## Ca2V5O14 in P1, temperature: 300
Boltzmann equation in PET-OMat, on a structure that the potential relaxed and DFT didn't results
average phonon linewidth-to-frequency ratio at 300 K from the Boltzmann transport equation with a machine-learned interatomic potential: 5.26 %
coherence (tunnelling) conductivity normalised to total κL at 300 K (BTE, MLIP force constants): 39.73 %
fraction of the scattering of heat-carrying phonons arising from four-phonon (4ph) processes at 300 K in a Boltzmann transport calculation with a machine learning interatomic potential (MLIP): 18.7 %
thermal-conductivity-weighted median phonon mean free path at 300 K from the BTE with a machine-learning interatomic potential: 11.3 nm

## V3MoO6 in R3, temperature: 300
Boltzmann equation in PET-OMat, on a structure that the potential relaxed and DFT didn't results
average phonon linewidth-to-frequency ratio at 300 K from the Boltzmann transport equation with a machine-learned interatomic potential: 1.27 %
coherence (tunnelling) conductivity normalised to total κL at 300 K (BTE, MLIP force constants): 2.90 %
fraction of the scattering of heat-carrying phonons arising from four-phonon (4ph) processes at 300 K in a Boltzmann transport calculation with a machine learning interatomic potential (MLIP): 2.9 %
thermal-conductivity-weighted median phonon mean free path at 300 K from the BTE with a machine-learning interatomic potential: 35.1 nm

## Mg4VO5 in R-3m, temperature: 300
Boltzmann equation in PET-OMat, on a structure that the potential relaxed and DFT didn't results
average phonon linewidth-to-frequency ratio at 300 K from the Boltzmann transport equation with a machine-learned interatomic potential: 0.89 %
fraction of the scattering of heat-carrying phonons arising from four-phonon (4ph) processes at 300 K in a Boltzmann transport calculation with a machine learning interatomic potential (MLIP): 10.7 %
thermal-conductivity-weighted median phonon mean free path at 300 K from the BTE with a machine-learning interatomic potential: 17.8 nm